DFT results

Compound, Symmetry, Theory, Remark, Result
CsLiHg2Br6, P-1, r2SCAN+rVV10, -, net magnetic moment 0.00 μB/formula unit
TiAgNiAl, P4mm, DFT-PBEsol, doubtful, magnetic moment per formula unit 0.39 μB